DFT results

Within r2SCAN, monoclinic Sc6SbSe5 (space group C2/m) is found to have a volume-specific absorption cross-section σ_abs/V of a small sphere in H₂O (400–700 nm) of 19 μm²/μm³ and a volume-specific absorption cross-section σ_abs/V of a small sphere in H₂O (700–1350 nm) of 20 μm²/μm³.
Within r2SCAN, tetragonal TaNb2Ga (space group P4/mmm) is found to have a volume-specific absorption cross-section σ_abs/V of a small sphere in H₂O (400–700 nm) of 11 μm²/μm³ and a volume-specific absorption cross-section σ_abs/V of a small sphere in H₂O (700–1350 nm) of 3.2 μm²/μm³.
monoclinic PdAu3Ga3 (space group C2/m) was studied in r2SCAN, where its volume-specific absorption cross-section σ_abs/V of a small sphere in H₂O (400–700 nm) equals 16 μm²/μm³ and its volume-specific absorption cross-section σ_abs/V of a small sphere in H₂O (700–1350 nm) equals 3.6 μm²/μm³.
orthorhombic CeRhSb (space group Pnma) was studied in r2SCAN, where its volume-specific absorption cross-section σ_abs/V of a small sphere in H₂O (400–700 nm) equals 14 μm²/μm³ and its volume-specific absorption cross-section σ_abs/V of a small sphere in H₂O (700–1350 nm) equals 5.6 μm²/μm³.
Within r2SCAN, orthorhombic Ni5ZnB2 (space group Immm) is found to have a volume-specific absorption cross-section σ_abs/V of a small sphere in H₂O (400–700 nm) of 18 μm²/μm³ and a volume-specific absorption cross-section σ_abs/V of a small sphere in H₂O (700–1350 nm) of 4.6 μm²/μm³.
tetragonal ZrTa4Nb5 (space group P4/mmm) was studied in r2SCAN, where its volume-specific absorption cross-section σ_abs/V of a small sphere in H₂O (400–700 nm) equals 17 μm²/μm³ and its volume-specific absorption cross-section σ_abs/V of a small sphere in H₂O (700–1350 nm) equals 3.7 μm²/μm³.
Ti3ON3 (space group I-43m) was studied in r2SCAN, where its volume-specific absorption cross-section σ_abs/V of a small sphere in H₂O (400–700 nm) equals 6.9 μm²/μm³ and its volume-specific absorption cross-section σ_abs/V of a small sphere in H₂O (700–1350 nm) equals 12 μm²/μm³.
tetragonal YSc2Zr2 (space group P4/mbm) was studied in r2SCAN, where its volume-specific absorption cross-section σ_abs/V of a small sphere in H₂O (400–700 nm) equals 13 μm²/μm³ and its volume-specific absorption cross-section σ_abs/V of a small sphere in H₂O (700–1350 nm) equals 4.5 μm²/μm³.
Y2AuZn (space group P4/mmm) was studied in r2SCAN, where its volume-specific absorption cross-section σ_abs/V of a small sphere in H₂O (400–700 nm) equals 22 μm²/μm³ and its volume-specific absorption cross-section σ_abs/V of a small sphere in H₂O (700–1350 nm) equals 6.5 μm²/μm³.
Sr2PtZn7 (space group P-4m2) was studied in r2SCAN, where its volume-specific absorption cross-section σ_abs/V of a small sphere in H₂O (400–700 nm) equals 26 μm²/μm³ and its volume-specific absorption cross-section σ_abs/V of a small sphere in H₂O (700–1350 nm) equals 3.2 μm²/μm³.
Within r2SCAN, Ge5SeS4 (space group C2/m) is found to have a volume-specific absorption cross-section σ_abs/V of a small sphere in H₂O (400–700 nm) of 6.4 μm²/μm³ and a volume-specific absorption cross-section σ_abs/V of a small sphere in H₂O (700–1350 nm) of 1.6 μm²/μm³.
rhombohedral CaCu5 (space group R32) was studied in r2SCAN, where its volume-specific absorption cross-section σ_abs/V of a small sphere in H₂O (400–700 nm) equals 21 μm²/μm³ and its volume-specific absorption cross-section σ_abs/V of a small sphere in H₂O (700–1350 nm) equals 4.8 μm²/μm³.
rhombohedral LaNiCuAl (space group R3m) was studied in r2SCAN, where its volume-specific absorption cross-section σ_abs/V of a small sphere in H₂O (400–700 nm) equals 22 μm²/μm³ and its volume-specific absorption cross-section σ_abs/V of a small sphere in H₂O (700–1350 nm) equals 5.1 μm²/μm³.
HfNbAs (space group Pnma) was studied in r2SCAN, where its volume-specific absorption cross-section σ_abs/V of a small sphere in H₂O (400–700 nm) equals 13 μm²/μm³ and its volume-specific absorption cross-section σ_abs/V of a small sphere in H₂O (700–1350 nm) equals 4.9 μm²/μm³.
orthorhombic PtZnAl (space group Cmcm) was studied in r2SCAN, where its volume-specific absorption cross-section σ_abs/V of a small sphere in H₂O (400–700 nm) equals 21 μm²/μm³ and its volume-specific absorption cross-section σ_abs/V of a small sphere in H₂O (700–1350 nm) equals 4.3 μm²/μm³.
Within r2SCAN, tetragonal Ni3Pd5 (space group P4/mmm) is found to have a volume-specific absorption cross-section σ_abs/V of a small sphere in H₂O (400–700 nm) of 16 μm²/μm³ and a volume-specific absorption cross-section σ_abs/V of a small sphere in H₂O (700–1350 nm) of 3.3 μm²/μm³.
Within r2SCAN, rhombohedral La2NiAl (space group R3m) is found to have a volume-specific absorption cross-section σ_abs/V of a small sphere in H₂O (400–700 nm) of 15 μm²/μm³ and a volume-specific absorption cross-section σ_abs/V of a small sphere in H₂O (700–1350 nm) of 5.1 μm²/μm³.
trigonal Pt7Cu2 (space group P-31m) was studied in r2SCAN, where its volume-specific absorption cross-section σ_abs/V of a small sphere in H₂O (400–700 nm) equals 13 μm²/μm³ and its volume-specific absorption cross-section σ_abs/V of a small sphere in H₂O (700–1350 nm) equals 2.4 μm²/μm³.
Within r2SCAN, rhombohedral Au2GeBi (space group R3m) is found to have a volume-specific absorption cross-section σ_abs/V of a small sphere in H₂O (400–700 nm) of 10 μm²/μm³ and a volume-specific absorption cross-section σ_abs/V of a small sphere in H₂O (700–1350 nm) of 2.7 μm²/μm³.
Within r2SCAN, Hf2RhAl3 (space group P63/mmc) is found to have a volume-specific absorption cross-section σ_abs/V of a small sphere in H₂O (400–700 nm) of 15 μm²/μm³ and a volume-specific absorption cross-section σ_abs/V of a small sphere in H₂O (700–1350 nm) of 5.6 μm²/μm³.
tetragonal NbMoIr2 (space group P4/mmm) was studied in r2SCAN, where its volume-specific absorption cross-section σ_abs/V of a small sphere in H₂O (400–700 nm) equals 8.3 μm²/μm³ and its volume-specific absorption cross-section σ_abs/V of a small sphere in H₂O (700–1350 nm) equals 5.0 μm²/μm³.
monoclinic Pt2SnSb3 (space group Pm) was studied in r2SCAN, where its volume-specific absorption cross-section σ_abs/V of a small sphere in H₂O (400–700 nm) equals 8.9 μm²/μm³ and its volume-specific absorption cross-section σ_abs/V of a small sphere in H₂O (700–1350 nm) equals 4.8 μm²/μm³.
monoclinic TiPd2Au2 (space group P2_1/m) was studied in r2SCAN, where its volume-specific absorption cross-section σ_abs/V of a small sphere in H₂O (400–700 nm) equals 8.8 μm²/μm³ and its volume-specific absorption cross-section σ_abs/V of a small sphere in H₂O (700–1350 nm) equals 4.4 μm²/μm³.
Within r2SCAN, orthorhombic RuRh3Al4 (space group Pmmm) is found to have a volume-specific absorption cross-section σ_abs/V of a small sphere in H₂O (400–700 nm) of 17 μm²/μm³ and a volume-specific absorption cross-section σ_abs/V of a small sphere in H₂O (700–1350 nm) of 7.3 μm²/μm³.